Simulation summary

Q: What does r2SCAN give for SrMg4Au in Pmma?
A: The resistivity times mean free path along worst axis is 32.6 ×10⁻¹⁶ Ω m².

Task: estimate the r2SCAN+rVV10 result for Ba₂In₂Bi₂As in C2/m.
Answer: nearest neighbours (In–As) 2.67 Å, nearest neighbours (In–Bi) 3.17 Å and nearest neighbours (Ba–As) 3.19 Å

Q: What does r2SCAN+rVV10 give for I-4 Ni3P(100) on Pm-3m ScRh3(100)?
A: The work of separation is 4.02 J/m², the shortest distance across is 2.20 Å and the contact potential is -0.18 eV.

Task: estimate the r2SCAN+rVV10 result for beta-KBiS₂.
Answer: mean phonon frequency (K) 126 cm-1, mean phonon frequency (Bi) 74 cm-1 and mean phonon frequency (S) 189 cm-1

Q: What does r2SCAN+U give for ScPuF₆ in Fm3̄m?
A: The magnetisation is 0.36 T.

Task: estimate the r2SCAN result for TlO(OH) in Pmn21.
Answer: volume 11.3 Å³/atom

Q: What does r2SCAN+U give for Ca₂Cu₃O₅ in Cmmm?
A: The volume is 11.8 Å³/atom.

Q: What does r2SCAN give for LaPd₆Al₁₂ in R3̄m?
A: The mean interband ε2 from 800 to 2500 nm is 42.

Q: What does r2SCAN give for Au₆SnBi in Pmm2?
A: The states at Fermi level with spin-orbit coupling is 0.32 per eV per atom.

Q: What does r2SCAN give for MnCoNbSi₂ in I4̄m2 (remark: not the ground state)?
A: The density of states within about 0.2 eV of the Fermi level is 0.528 states/eV per atom, the spin polarisation near the Fermi level is -24.56 % and the largest spin moment on one atom is 3.098 μB.

Q: What does r2SCAN+rVV10 give for a cubic RuAl(100)/cubic BaZrO₃(100) stack (remark: this method failed a lab check: work of separation)?
A: The work of separation is 3.02 J/m².

Task: estimate the WC result for the CaAs₂(0 1 0) surface in P2₁/m (5.7 Å film) (remark: doubtful: it includes the strain energy of another functional's geometry).
Answer: surface energy 0.86 J/m2

Task: estimate the r2SCAN result for AgPS₃ in C2/m.
Answer: highest phonon frequency 635 cm-1, highest longitudinal phonon frequency at gamma 635 cm-1, mean phonon frequency 235 cm-1, Debye temperature of the mean phonon frequency 451 K, widest phonon gap 71 cm-1 and zero point energy 43.7 meV/atom

Task: estimate the r2SCAN result for BaAu₄Ge₃ in P4/mmm.
Answer: states at the Fermi level per eV per atom of its element (Ba 5d) 0.41, states at the Fermi level per eV per atom of its element (Au 5d) 0.14, states at the Fermi level per eV per atom of its element (Ge 4s) 0.086 and states at the Fermi level per eV per atom of its element (Ge 4p) 0.53

Task: estimate the r2SCAN result for La₂AgZn in P4/mmm (remark: metallic, and in good metals electrons carry most of the heat).
Answer: bulk over shear modulus 2.40, longitudinal sound speed 3.36 km/s, transverse sound speed 1.74 km/s, mean sound speed 1.95 km/s, Debye temperature 193 K and minimum lattice thermal conductivity 0.42 W/(m K)

Q: What does r2SCAN+rVV10 give for RbNaHfBr₆ in P3̄1c?
A: The energy above hull is 45 meV/atom, the cohesive energy is 3.68 eV/atom, the density is 3.96 g/cm³ and the formation energy with spin-orbit coupling is -1.726 eV/atom.

Task: estimate the r2SCAN+U result for FrMn(HSO₄)(SO₄)·2H₂O in P1.
Answer: energy above hull 4 meV/atom, density 3.46 g/cm³ and formation energy with spin-orbit coupling -1.573 eV/atom

Task: estimate the r2SCAN result for Ba₂WO₅ in Pnma (+2.25% shear strain between [001] and [100]) (remark: doubtful).
Answer: mean electron effective mass 1.29 m_e

Q: What does r2SCAN+rVV10 give for Hg3GeSe2F6 in P-3m1?
A: The energy above hull is 59 meV/atom, the cohesive energy is 3.10 eV/atom, the density is 7.12 g/cm³ and the formation energy with spin-orbit coupling is -1.684 eV/atom.

Q: What does r2SCAN give for CrRh₄ in I4/mmm?
A: The interband ε2 (0.5 eV) is 212, the interband ε2 (0.75 eV) is 124, the interband ε2 (1 eV) is 87, the interband ε2 (1.25 eV) is 69, the interband ε2 (1.5 eV) is 54 and the interband ε2 (2 eV) is 32.

Task: estimate the r2SCAN result for Ag2Nb3AsS6 in Amm2.
Answer: unscreened plasma energy of free electrons 2.31 eV, least unscreened plasma energy over polarisations 1.49 eV, lowest plasmon 20.29 eV, sunlight absorbed by an opaque piece 64 %, daylight through a 10 nm film 38 % and width of hyperbolic range 0.00 eV

Task: estimate the r2SCAN result for Mn4Te3Se in P-6m2.
Answer: hole mass (in the ab plane) 0.24 m_e and hole mass (along c) 0.84 m_e

Q: What does r2SCAN+rVV10 give for the K₂Sr₁₄Ge₃Te₉(1 0 0) surface in P1?
A: The surface energy is 0.59 J/m2.

Q: What does r2SCAN+rVV10 give for FrKPo₄ in P4/mmm?
A: The permittivity at 633 nm (ε1) is -7.8 and the permittivity at 633 nm (ε2) is 0.70.

Task: estimate the r2SCAN result for RbBeH₃ in P2₁/c.
Answer: volume 15.2 Å³/atom

Q: What does r2SCAN give for ordered W₀.₈Mo₀.₂Cr in P4/mmm?
A: The interband ε2 (0.5 eV) is 30, the interband ε2 (0.75 eV) is 50, the interband ε2 (1 eV) is 56, the interband ε2 (1.25 eV) is 55, the interband ε2 (1.5 eV) is 36 and the interband ε2 (2 eV) is 31.

Q: What does MACE-MPA-0 (machine-learned potential) give for YScAl4 in F-43m?
A: The lowest optical phonon at the zone centre (negative if imaginary) is 145.1 cm⁻¹.

Q: What does r2SCAN+rVV10 give for RbKUS₄ in Cmcm?
A: The energy above hull is 55 meV/atom, the cohesive energy is 4.33 eV/atom, the density is 3.84 g/cm³ and the formation energy with spin-orbit coupling is -1.487 eV/atom.

Task: estimate the HSE06 + spin-orbit coupling result for holes in the valence band of Ag₃SbS₄ in Pmn2₁.
Answer: highest power factor over relaxation time (300 K) 10 ×10¹⁰ W/(m K² s), highest power factor over relaxation time (600 K) 28 ×10¹⁰ W/(m K² s) and highest power factor over relaxation time (900 K) 43 ×10¹⁰ W/(m K² s)

Task: estimate the r2SCAN result for Sc2NiPt3 in Cmmm.
Answer: electrons per atom (filled shells, Sc 3d) 1.9, band centre from the Fermi level (filled shells, Sc 3d) -3.06 eV, electrons per atom (filled shells, Ni 3d) 8.9, band centre from the Fermi level (filled shells, Ni 3d) -1.46 eV, electrons per atom (filled shells, Pt 5d) 9.0 and band centre from the Fermi level (filled shells, Pt 5d) -3.74 eV

Q: What does mBEEF give for Sr₂ZnGe₃ in Cm (remark: doubtful: it includes the strain energy of another functional's geometry)?
A: The formation energy is -0.40 eV/atom.

Q: What does r2SCAN give for Cd3SnSeTe3 in R3m?
A: The volume is 27.7 Å³/atom.